## Sr3CaI2Br6 (C2/m)
r2SCAN+rVV10 results
mean Bader charge on strontium atoms: 1.58 e
mean Bader charge on calcium atoms: 1.58 e
mean Bader charge on iodine atoms: -0.76 e
mean Bader charge on bromine atoms: -0.80 e

## CoAs (P6₃/mmc)
r2SCAN+rVV10 results
remark: the magnetic order is undecided
maximum on-site magnetic moment: 0.43 Bohr magnetons
magnetisation μ0M: 0.00 T
modulus of the electron spin polarization P(EF): 0.00 %
energy gain of the FM state over the most stable alternative spin configuration: -3 meV per magnetic atom

## NTe₂O (P-1)
rVV10 results
lowest q = 0 optical phonon frequency ν_opt (minus sign if imaginary): 27.69 1/cm

## Ru₄Cu₃Al₃ (Cm), +0.8% biaxial strain in the (001) plane
r2SCAN meta-GGA results
maximum first-shell bond length around ruthenium: 2.913 Å
strain perpendicular to the (001) plane: -1.039 %

## Y₂Rh₅Zn₂Sb (P4/mbm)
r2SCAN meta-GGA results
closest Rh–Zn contact distance: 2.47 Å
closest Rh–Sb contact distance: 2.76 Å
closest Y–Zn contact distance: 2.76 Å

## hexagonal MgTe(10-10) covered by hexagonal WB₂(0001), coincidence cell 3
r2SCAN+rVV10 results
closest atomic contact across the interface: 2.74 Å
interfacial dipole: 0.328 eV

## RhSn (P2₁3)
DFT (PBEsol) results
K0: 167 GPa

## C₁₄H₂₈CoN₂O₁₂ (P-1)
r2SCAN+U+rVV10 results
energy above the convex hull: 94 meV/atom
D_calc: 1.65 g cm⁻³